DFT results

HSE06 predicts that a film of gallium antimonide (110) (F$\bar{4}$3m) on CdZnTe$_2$(100) (P$\bar{4}$m2) [zincblende (110)], fit 2 (remark: not checked against measurements) has a valence band offset (GaSb relative to CdZnTe$_2$) of 0.74 eV and a conduction band offset (GaSb relative to CdZnTe$_2$) of -0.15 eV.

r²SCAN+rVV10 with HSE06 band edges gives a film of phosphorus(010) (Cmce) on AgCd$_2$GaS$_4$(100) (Pmn2$_1$) a valence band offset (P relative to AgCd$_2$GaS$_4$) of 1.55 eV and a conduction band offset (P relative to AgCd$_2$GaS$_4$) of -0.28 eV.